Q: What does r2SCAN+rVV10 give for C14H12F2MgO6 [P21/c]?
A: The H 1s orbital occupancy per atom is 0.6, the barycentre of the filled part of the H 1s band referenced to the valence band edge Ev is -5.72 eV, the C 2p orbital occupancy per atom is 2.6, the barycentre of the filled part of the C 2p band referenced to the valence band edge Ev is -4.40 eV, the O 2p orbital occupancy per atom is 4.9 and the barycentre of the filled part of the O 2p band referenced to the valence band edge Ev is -3.39 eV.

Q: What does DFT (r2SCAN) give for the (100) surface of SrRuO3 [C2/m] (ending in O over Sr)?
A: The out-of-plane displacement of outer oxygen atoms (positive away from the slab centre) is -0.08 Å.

Q: What does DFT (r2SCAN) give for BaAu2In [R-3m]?
A: The bare Drude plasma energy is 5.39 eV, the smallest eigenvalue of the unscreened plasma frequency tensor is 2.53 eV, the lowest plasmon energy is 7.87 eV, the −ε′/ε″ (633 nm) is 0.76, the solar absorptance of an opaque sample is 39 % and the luminous transmittance of a 10 nm thick film is 51 %.

Task: estimate the DFT (r2SCAN) result for a substitutionally disordered alloy of LaLu0.5Sc0.5O3 [Pnma].
Answer: V/N 14.0 Å^3/atom

Task: estimate the hybrid DFT (HSE06) result for BaTeSe4 [C2/c].
Answer: calculated E_gap 0.00 eV

Q: What does WC give for Cu2SiSeTe2 (010) [Cmc21] (3.5 Å thin film)?
A: The calculated E_gap is 1.22 eV.

Q: What does r2SCAN+rVV10 give for Rb2Hg2PdBr2Cl6 [C2/m]?
A: The Rb 4p orbital occupancy per atom is 6.0, the barycentre of the filled part of the Rb 4p band referenced to the valence band edge Ev is -9.33 eV, the Hg 5d orbital occupancy per atom is 9.9, the barycentre of the filled part of the Hg 5d band referenced to the valence band edge Ev is -6.13 eV, the Pd 4d orbital occupancy per atom is 8.8 and the barycentre of the filled part of the Pd 4d band referenced to the valence band edge Ev is -1.39 eV.

Task: estimate the r2SCAN+rVV10 result for ZrTeSe2 [P21/m].
Answer: Zr 4d projected DOS at the Fermi level (states/eV per Zr atom) 0.032, Te 5s projected DOS at the Fermi level (states/eV per Te atom) 0.001, Te 5p projected DOS at the Fermi level (states/eV per Te atom) 0.10 and Se 4p projected DOS at the Fermi level (states/eV per Se atom) 0.021